| Crystal | Space group | System | Functional | Remark | Result | measured |
|---|---|---|---|---|---|---|
| Ti4AuSiC2 | P-6m2, no. 187 | - | r2SCAN | - | energy above the hull (EAH) 47 meV/atom; cohesion energy 6.06 eV atom⁻¹; density of states at the Fermi level 0.54 per eV per atom; bare electronic specific heat coefficient γ 10.16 mJ/(mol K²); mass per unit volume 6.85 g/cm3; ΔEf with SOC -0.810 eV atom⁻¹ | - |
| BaLaMg6 | Amm2, no. 38 | - | r2SCAN | - | energy above the hull (EAH) 116 meV/atom; cohesion energy 2.03 eV atom⁻¹; density of states at the Fermi level 1.07 per eV per atom; bare electronic specific heat coefficient γ 20.16 mJ/(mol K²); mass per unit volume 2.91 g/cm3 | - |
| MgPt3O6 | Cmmm, no. 65 | - | r2SCAN | - | frequency of the lowest Γ-point optical mode (negative values denote imaginary frequencies) 130.5 cm⁻¹; orientation-averaged linear thermal expansion coefficient αL(300 K) 5.598 ppm/K; mean Gruneisen parameter ⟨γ⟩ (300 K) 1.337; Cp(300 K) 181.3 J/(mol K); entropy (298.15 K) 171.9 J/(mol K) | - |
| HfZr2O | Pnna, no. 52 | - | r2SCAN | - | energy above the hull (EAH) 21 meV/atom; cohesion energy 6.63 eV atom⁻¹; density of states at the Fermi level 0.42 per eV per atom; bare electronic specific heat coefficient γ 3.96 mJ/(mol K²); mass per unit volume 8.79 g/cm3; ΔEf with SOC -1.482 eV atom⁻¹ | - |
| TaNb2VN4 | P-6m2 | - | PBEsol+DMFT | - | electronic heat capacity coefficient 1.008 mJ/(mol K²) | - |
| magnesite (MgCO3) | - | - | r2SCAN, harmonic | - | upper-to-lower edge frequency ratio of the lowest phonon band gap (r2SCAN, 1 if no gap) 1.48; zero-point vibrational energy (ZPVE) from the r2SCAN meta-GGA 111.6 meV/atom; vibrational entropy S_vib at 298 K (r2SCAN) 64.0 J/(mol K) | standard entropy 65.7 J/(mol K) (magnesite, 298.15 K) |
| InTeSe3 | P2_1/m, no. 11 | - | r2SCAN+rVV10 | - | energy above the hull (EAH) 63 meV/atom; cohesion energy 2.93 eV atom⁻¹; density of states at the Fermi level 0.10 per eV per atom; bare electronic specific heat coefficient γ 1.20 mJ/(mol K²); mass per unit volume 5.72 g/cm3; ΔEf with SOC -0.282 eV atom⁻¹ | - |
| Zr2TaPd | P4/mmm | - | r2SCAN | - | energy above the hull (EAH) 63 meV/atom; cohesion energy 6.17 eV atom⁻¹; density of states at the Fermi level 0.79 per eV per atom; bare electronic specific heat coefficient γ 7.48 mJ/(mol K²); mass per unit volume 10.07 g/cm3; ΔEf with SOC -0.307 eV atom⁻¹ | - |
| LiEuP4O12 | C2/c | - | r2SCAN | - | lattice vibrational entropy at 50 K 22 J/(mol K); lattice vibrational entropy at 100 K 76 J/(mol K); lattice vibrational entropy at 200 K 187 J/(mol K); lattice vibrational entropy at 298 K 286 J/(mol K); lattice vibrational entropy at 600 K 520 J/(mol K); lattice vibrational entropy at 1000 K 727 J/(mol K) | - |
| Sc5ZrIn6 | Immm, no. 71 | - | r2SCAN | - | energy above the hull (EAH) 6 meV/atom; cohesion energy 3.88 eV atom⁻¹; density of states at the Fermi level 0.54 per eV per atom; bare electronic specific heat coefficient γ 15.1 mJ/(mol K²); mass per unit volume 6.26 g/cm3 | - |
| bulk CoSb2 | - | - | r2SCAN | - | volumetric change from elements to compound -18.4 %; energy of formation ΔEf -29.01 kJ/mol; energy with respect to the most stable combination of other phases 9.6 kJ/mol | - |
| RhP | Pnma | - | r2SCAN | - | energy above the hull (EAH) 104 meV/atom; cohesion energy 5.10 eV atom⁻¹; density of states at the Fermi level 0.41 per eV per atom; bare electronic specific heat coefficient γ 1.92 mJ/(mol K²); mass per unit volume 7.98 g/cm3 | - |
| Y3CuSe6 | P-1, no. 2 | +1% strain applied along the [001] axis | PBEsol+DMFT | - | electronic heat capacity coefficient 2.91 mJ/(mol K²) | - |
| Au5Sn2Ge2 | C2/m | - | r2SCAN | - | energy above the hull (EAH) 86 meV/atom; cohesion energy 3.46 eV atom⁻¹; density of states at the Fermi level 0.32 per eV per atom; bare electronic specific heat coefficient γ 6.75 mJ/(mol K²); mass per unit volume 11.54 g/cm3; ΔEf with SOC 0.023 eV atom⁻¹ | - |
| TaFeIr2 | I-4m2, no. 119 | - | PBEsol+DMFT | not the ground state | electronic heat capacity coefficient 22.092 mJ/(mol K²) | - |
| RhCo3Pt | R3m | - | PBEsol+DMFT | - | electronic heat capacity coefficient 74.20 mJ/(mol K²) | - |